{"formula": "Au6In", "sg": "P4/mmm", "xc": "DFT (r2SCAN)", "average Bader volume of Au [Å^3]": 20.1, "average Bader volume of In [Å^3]": 15.0}
{"formula": "RhInGa2", "sg": "Cmcm", "xc": "DFT (r2SCAN)", "average Bader volume of Rh [Å^3]": 19.0, "average Bader volume of In [Å^3]": 18.4, "average Bader volume of Ga [Å^3]": 15.9}
{"formula": "MnNiPdGa", "sg": "F-43m", "xc": "DFT (r2SCAN)", "average Bader volume of Mn [Å^3]": 10.7, "average Bader volume of Ni [Å^3]": 13.1, "average Bader volume of Pd [Å^3]": 17.1, "average Bader volume of Ga [Å^3]": 12.6}
{"formula": "SrCaMg2F8", "sg": "I-4", "xc": "DFT (r2SCAN)", "average Bader volume of Sr [Å^3]": 15.5, "average Bader volume of Ca [Å^3]": 11.4, "average Bader volume of Mg [Å^3]": 5.0, "average Bader volume of F [Å^3]": 15.3}
{"formula": "Ba6Bi2AsP", "sg": "P21/c", "xc": "r2SCAN+rVV10", "average Bader volume of Ba [Å^3]": 34.2, "average Bader volume of Bi [Å^3]": 70.9, "average Bader volume of As [Å^3]": 47.8, "average Bader volume of P [Å^3]": 44.2}
{"formula": "Sc2Zr3Sn4", "sg": "P21/c", "xc": "DFT (r2SCAN)", "average Bader volume of Sc [Å^3]": 13.7, "average Bader volume of Zr [Å^3]": 17.5, "average Bader volume of Sn [Å^3]": 32.8}
{"formula": "FeTiF6", "sg": "P-1", "xc": "r2SCAN+U", "average Bader volume of Fe [Å^3]": 9.5, "average Bader volume of Ti [Å^3]": 6.5, "average Bader volume of F [Å^3]": 15.0}
{"formula": "Sr2MnNi3As4", "sg": "P-4m2", "xc": "DFT (r2SCAN)", "average Bader volume of Sr [Å^3]": 17.3, "average Bader volume of Mn [Å^3]": 13.5, "average Bader volume of Ni [Å^3]": 14.3, "average Bader volume of As [Å^3]": 22.0}